Calculated properties

crystal & space group & functional & remark & result \\
\hline
Tl2HgO2 (thallium mercury oxide) & P21/c & r²SCAN+rVV10 & - & volume of the conventional unit cell (20 atoms) 422.2 Å³; volume per atom 21.11 Å³ \\
V3NbFe2 intermetallic & P4/mmm & SevenNet-0 (machine-learned potential) & doubtful: it relaxed to a cell whose proportions differ from the given one's by over 8% & volume of the unit cell 79.30 Å³; number of formula units Z 1 \\
Ti3Cu & P4/mmm & r2SCAN & - & unit-cell volume (Z = 1) 62.74 Å³ \\
PtBiSn6 & R-3 & HSE06 & - & conventional cell volume (hexagonal axes, 24 atoms) 651.7 Å³ \\
Nb2MoAl intermetallic & P42/mmc & PBEsol & - & conventional cell volume (16 atoms) 263.3 Å³; volume per atom 16.46 Å³ \\
KMg2BO3Br2 & R32 & HSE06 & - & unit cell volume (hexagonal axes) 631.0 Å³; number of formula units Z 3 \\
NbGe (niobium germanide) & Immm & r2SCAN & - & unit-cell volume 141.1 Å³; number of atoms in the cell 8 \\
L12 PdCu3 & Pm-3m & EAM (force field) & - & unit cell volume 50.67 Å³; number of atoms in the cell 4 \\
spinel CdAl2O4 & - & PBE & - & cell volume 609.0 Å³; number of formula units Z 8; volume per atom 10.88 Å³ \\
Zn4GeSiO8 & I-4 & r2SCAN & - & unit cell volume 328.8 Å³; number of formula units Z 2 \\
CrP2 (chromium phosphide) & P-6m2 & SCAN & - & unit cell volume 42.83 Å³; number of atoms in the cell 3; volume per atom 14.28 Å³ \\
LiNpZrSe4 (lithium neptunium zirconium selenide) & Imma & r²SCAN+rVV10 & - & unit cell volume (Z = 4) 750.4 Å³ \\
SnMoSe4 (tin molybdenum selenide) & P2/m & r²SCAN+rVV10 & - & unit cell volume (6 atoms) 142.6 Å³; volume per atom 23.77 Å³ \\
La2MnSn intermetallic & R3m & PET-OMat-S (machine-learned potential) & not the ground state & unit-cell volume (hexagonal axes) 338.2 Å³; number of formula units Z 3 \\
Ta5N6 & P63/mcm & r2SCAN & - & conventional cell volume (22 atoms) 242.7 Å³ \\
ZrS2 & R-3m & r²SCAN+D3(BJ) & - & volume of the conventional unit cell (hexagonal axes) 414.1 Å³; number of atoms in the cell 18 \\